DFT results

With r2SCAN meta-GGA, we obtain for VNi2Al5 in I4/mmm a L* value of 78, a CIELAB red-green coordinate a* of 0.00, a b* value of 3 and a CIELAB chroma C* of 3.

Calculations on Cu$_2$ZrSb$_2$O$_4$Se$_2$ in #139 with r2SCAN meta-GGA yield a L* value of 66, a CIELAB red-green coordinate a* of 4, a b* value of 4 and a CIELAB chroma C* of 5.